Simulation summary

| compound | symmetry | system | method | result |
|---|---|---|---|---|
| Sr4BiAsO | I4mm | electron transport | r2SCAN with spin–orbit coupling | max. power factor/τ (Seebeck magnitude ≥ 100 μV/K, T = 600 K) 7.5 ×10¹⁰ W/(m K² s); max. power factor/τ (Seebeck magnitude ≥ 100 μV/K, T = 900 K) 17 ×10¹⁰ W/(m K² s) |
| Ca4Y3ScTe8 | R-3m | - | r2SCAN+rVV10 | magnetic moment per atom 0.01 Bohr magnetons per atom |